crystal  space group  theory  result
hexagonal Pt2PbSi2  P6_3/mmc  DFT-PBEsol  cell volume (10 atoms) 183.5 Å³; volume per atom 18.35 Å³
monoclinic YbH2O2Cl  P2_1/m  DFT-r2SCAN  unit-cell volume 139.9 Å³; number of atoms in the cell 12; volume per atom 11.66 Å³
cubic Sc3O4  I-43m  DFT-r2SCAN  volume of the unit cell (Z = 8) 701.7 Å³; volume per atom 12.53 Å³
Si2O3S  Ima2  r2SCAN+rVV10  cell volume V 418.1 Å³; number of atoms in the cell 24
tetragonal Pt4CuAg  I-4m2  DFT-PBEsol  unit cell volume (12 atoms) 195.6 Å³
ZnS  P3m1  DFT (LDA)  unit cell volume 45.50 Å³; number of atoms in the cell 2
In4P3As  R3m  PBE+D3(BJ)  cell volume (hexagonal axes) 637.1 Å³; number of formula units Z 3
layered perovskite Rb2MgF4  -  vdW-DF2  cell volume V 244.3 Å³; number of atoms in the cell 14
hexagonal Cd4ZnGaN2  P-6m2  DFT-r2SCAN  unit cell volume 136.4 Å³; number of formula units Z 1
θ-alumina  -  DFT-PBEsol  cell volume (20 atoms) 189.2 Å³
orthorhombic AgCuS (silver copper sulfide)  Cmcm  DFT-PBE  unit cell volume 230.2 Å³; number of atoms in the cell 12
cubic La6Rh4Co13  Im-3m  DFT-PBE  cell volume 777.4 Å³; number of atoms in the cell 46
LiCuSc2O2Se2  P-4m2  HSEsol  unit cell volume 114.9 Å³; number of atoms in the cell 8; volume per atom 14.36 Å³
orthorhombic Y2Fe2BC  Imma  DFT-HSE06  volume of the unit cell (24 atoms) 378.4 Å³; volume per atom 15.77 Å³
MgHgSn2Sb4  I-4  PET-OMAD-S (machine-learned potential)  volume of the unit cell 1643 Å³; number of atoms in the cell 48
AgAlS2  P42/m  DFT-HSE06  conventional cell volume (8 atoms) 247.0 Å³; volume per atom 30.88 Å³
monoclinic B4As3P  Cm  DFT-r2SCAN  cell volume (Z = 2) 210.4 Å³
tetragonal RbCo2Se2  I4/mmm  DFT-PBEsol  volume of the conventional unit cell 198.0 Å³; number of formula units Z 2; volume per atom 19.80 Å³
tetragonal YZn2Al2  I4/mmm  PET-OMat-S (machine-learned potential)  unit cell volume (Z = 2) 185.5 Å³
trigonal BaYCu2Ga2  P-3m1  DFT-PBEsol  cell volume 132.1 Å³; number of formula units Z 1
Sr3Pd6Sn2  Im-3m  DFT-r2SCAN  unit cell volume (Z = 4) 994.4 Å³; volume per atom 22.60 Å³
tetragonal HgZnSe2  I-42d  DFT-PBEsol  unit cell volume 405.3 Å³; number of formula units Z 4
α-lead fluoride  Pnma  PET-OMAD-S (machine-learned potential)  cell volume V (Z = 4) 189.2 Å³
monoclinic Zn2Sn3O8  C2/m  DFT-PBEsol  cell volume V 323.2 Å³; number of formula units Z 2
trigonal ZrTi2N3  P-3m1  PET-MAD-S 1.6 (machine-learned potential)  unit cell volume (6 atoms) 62.43 Å³; volume per atom 10.41 Å³
CsCuCrSe3  Cmcm  DFT-PBE  unit cell volume (24 atoms) 614.2 Å³; volume per atom 25.59 Å³
KBH4  P42/nmc  DFT-HSE06  volume of the conventional unit cell 147.8 Å³; number of atoms in the cell 12; volume per atom 12.32 Å³
hexagonal SrCaOTe  P6_3mc  HISS  volume of the conventional unit cell (Z = 2) 224.2 Å³; volume per atom 28.03 Å³
LiCr3Ag4O8  R-3m  PBE+U  volume of the conventional unit cell (hexagonal axes, 48 atoms) 560.2 Å³
rhombohedral CaZn2SO6  R-3  DFT-PBEsol  cell volume (hexagonal axes) 329.7 Å³; number of atoms in the cell 30
w-BN  P63mc  revPBE+D3(BJ)  volume of the unit cell 23.27 Å³; number of atoms in the cell 4
trigonal MgScCu2Ga2  P-3m1  DFT-r2SCAN  volume of the unit cell (Z = 1) 95.88 Å³; volume per atom 15.98 Å³